DFT results

rhombohedral barium silicofluoride (BaSiF6) [R-3m]; r²SCAN, quasi-harmonic to first order, at constant pressure; C_P (r²SCAN, T = 300 K): 157.6 J/(mol K)
Na2AgP [Cmcm]; r²SCAN, quasi-harmonic to first order, at constant pressure; C_P (r²SCAN, T = 300 K): 98.0 J/(mol K)
tetragonal CuIn3P2S2 [P-4m2]; r²SCAN, quasi-harmonic to first order, at constant pressure, with the electrons' part, if any; C_P (r²SCAN, T = 300 K): 183.2 J/(mol K)
antifluorite potassium telluride (K2Te); r²SCAN+rVV10, quasi-harmonic to first order, at constant pressure, with the electrons' part, if any; C_P (r²SCAN, T = 300 K): 75.6 J/(mol K)
ThPa2Hf2P5 [R-3m]; r²SCAN, quasi-harmonic to first order, at constant pressure, with the electrons' part, if any; C_P (r²SCAN, T = 300 K): 234 J/(mol K)
Heusler Co2MnSi [Fm-3m]; r²SCAN, quasi-harmonic to first order, at constant pressure, with the electrons' part, if any; C_P (r²SCAN, T = 300 K): 89.2 J/(mol K)
orthorhombic RhTeBr [Pnma]; r²SCAN, quasi-harmonic to first order, at constant pressure, with the electrons' part, if any; C_P (r²SCAN, T = 300 K): 73.2 J/(mol K)
cubic intermetallic TiVRe2 [Fm-3m]; r²SCAN, quasi-harmonic to first order, at constant pressure; C_P (r²SCAN, T = 300 K): 92.8 J/(mol K)
trigonal strontium zinc tin nitride (Sr4Zn2Sn3N8) [P-3m1]; r²SCAN+rVV10, quasi-harmonic to first order, at constant pressure; C_P (r²SCAN, T = 300 K): 360 J/(mol K)
Sr2ZnO2Cl2 [I4/mmm]; r²SCAN, quasi-harmonic to first order, at constant pressure, with the electrons' part, if any; C_P (r²SCAN, T = 300 K): 163.1 J/(mol K)
tetragonal sodium zinc tin sulfide (Na2ZnSnS4) [I-42m]; r²SCAN+rVV10, quasi-harmonic to first order, at constant pressure; C_P (r²SCAN, T = 300 K): 192.8 J/(mol K)
monoclinic Eu3MgSi2O8 [C2/c]; r²SCAN, quasi-harmonic to first order, at constant pressure, with the electrons' part, if any; C_P (r²SCAN, T = 300 K): 265 J/(mol K)